DFT results

crystal & space group & method & unit cell volume (hexagonal axes) [Å³] & number of formula units Z \\
\hline
HfPt2Te6 & R-3 & r2SCAN+D3(BJ) & 782.5 & 3 \\